First-principles data

When Al4PtRh3 in Pmmm is calculated with LDA, the volume of the conventional unit cell is 105.8 Å³, the number of atoms in the cell is 8 and the volume per atom is 13.23 Å³.